Calculated properties

r2SCAN+U predicts that Sr3Fe2WO9 (1 1 0) (C2/m) (top layer a half layer of Fe, then O (out of SrO3), a half layer of Fe, SrO2 (out of SrO3), a half layer of Fe and SrO) has a Δz of surface Fe (positive away from the slab center) of -0.33 Å. r2SCAN+rVV10 gives Fe6C3N2 (R-3m) (at 2 GPa) a cell volume per atom of 8.9 Å³/atom. r2SCAN+rVV10 predicts that CsCl-type KBr has an electron occupation of the 3p subshell per potassium atom of 6.0, a normalized first moment of the occupied K 3p projected density of states about the VBM of -12.28 eV, an electron occupation of the 4p subshell per bromine atom of 5.8 and a normalized first moment of the occupied Br 4p projected density of states about the VBM of -1.02 eV. r2SCAN+rVV10 predicts that MgIn2Se4 (Fd-3m) has a bulk modulus B of 61 GPa. r2SCAN+U gives Co2Si(P2O7)2 (C2/c) a constant-volume specific heat (Cv, 298 K) of 0.663 kJ/(kg K). DFT-r2SCAN gives zhangpeishanite (BaClF) a root-mean-square displacement of Ba along one axis at 0 K of 0.038 Å, a root-mean-square displacement of Cl along one axis at 0 K of 0.061 Å and a root-mean-square displacement of F along one axis at 0 K of 0.066 Å. DFT-r2SCAN predicts that Co2Ir (Cm) has an elastic stiffness C44 of 127 GPa, an elastic stiffness C55 of 125 GPa, an elastic stiffness C66 of 120 GPa, an elastic stiffness C15 of -33.7 GPa, an elastic stiffness C25 of 29.0 GPa and an elastic stiffness C35 of 13.4 GPa. DFT-r2SCAN predicts that Ag4Te2S (C2/m) has an electric field gradient (EFG) Vzz at tellurium nuclei of 51.8 ×10²¹ V/m², a tellurium electric field gradient (EFG) asymmetry parameter of 0.05, an electric field gradient (EFG) Vzz at sulfur nuclei of -7.44 ×10²¹ V/m², a sulfur electric field gradient (EFG) asymmetry parameter of 0.05, a S quadrupolar coupling magnitude of 12.5 MHz and a highest NQR transition frequency for S of 6.25 MHz. r2SCAN+U gives CaSnVO5 (C2/c) an E_hull of 52 meV/atom, a theoretical density of 4.60 g/cm^3 and a formation energy with SOC of -2.529 eV per atom. DFT-HSE06 predicts that C18H11BF2N2O2 (P21) has a calculated band gap of 2.34 eV. DFT-PBEsol gives CsK2Au3As2 (R-3m) an electron band mass of 0.18 m_e. r2SCAN+rVV10 gives PbSb2Te4 (R-3m) a phonon free energy Fph(50 K) of 14 meV/atom, a phonon free energy Fph(100 K) of 5 meV/atom, a phonon free energy Fph(200 K) of -29 meV/atom, a phonon free energy Fph(298 K) of -75 meV/atom, a phonon free energy Fph(600 K) of -260 meV/atom and a phonon free energy Fph(1000 K) of -566 meV/atom.